[r2SCAN+U] orthorhombic MnSeO3 (Pnma, no. 62): net moment per formula unit = 0.00 μB
[r2SCAN+U] BaCeI2Br2 (C2/c): net moment per formula unit = 0.00 μB
[PBE] tetragonal Zn2VGe (P4/mmm, no. 123) (remark: another spin order may be lower): net moment per formula unit = 0.92 μB
[r²SCAN] hexagonal Fe3Sc2Si (P6_3/mmc, no. 194) (remark: other calculations of this phase find no net moment): net moment per formula unit = 5.23 μB
[PBE] tetragonal Mn2Li4As3 (I4/mmm, no. 139): net moment per formula unit = 0.00 μB
[r2SCAN+U] orthorhombic Pt2NiMgO6 (Cmmm, no. 65): net moment per formula unit = 0.00 μB
[r²SCAN] GeSiC2 (P3m1): net moment per formula unit = 0.00 μB
[HSE06+D3] monoclinic As2Se2S (P2_1/c, no. 14): net moment per formula unit = 0.00 μB
[r²SCAN] cubic PbRbF3 (P2_13, no. 198): net moment per formula unit = 0.00 μB
[r2SCAN+rVV10] hexagonal IrBa2 (P6_3/mmc, no. 194): net moment per formula unit = 0.00 μB
[r²SCAN] M-type TaYO4: net moment per formula unit = 0.00 μB
[r²SCAN] Zr6MnCu (I4/mmm): net moment per formula unit = 2.25 μB
[r²SCAN] rhombohedral NbTbC2 (R-3m, no. 166) (remark: 4f moments left out): net moment per formula unit = 0.00 μB
[r²SCAN] HfTi2C2 (C2/c): net moment per formula unit = 0.00 μB
[r²SCAN] Sr3PbO4 (Pm-3m): net moment per formula unit = 0.00 μB
[r²SCAN] rhombohedral In3ZnAg3 (R-3, no. 148): net moment per formula unit = 0.00 μB
[r²SCAN] cubic SnCuPd2 (Fm-3m, no. 225): net moment per formula unit = 0.00 μB
[BEEF-vdW] D03 GaFe3 (Fm-3m, no. 225): net moment per formula unit = 6.75 μB
[r²SCAN] SrNi4P12 (Im-3): net moment per formula unit = 0.00 μB
[TPSS] Cu2CoI4 (Fmm2): net moment per formula unit = 0.00 μB
[r²SCAN] monoclinic Nb2Sr3As4 (P2_1/c, no. 14): net moment per formula unit = 0.00 μB
[r²SCAN] monoclinic CrY2Rb3O6 (C2/m, no. 12) (remark: the magnetic order is undecided): net moment per formula unit = 3.0 μB
[PBE+U] orthorhombic VCoLi2F7 (Imma, no. 74) (remark: another spin order may be lower): net moment per formula unit = 1.00 μB
[r²SCAN] Sc3RuC4 (Immm): net moment per formula unit = 0.00 μB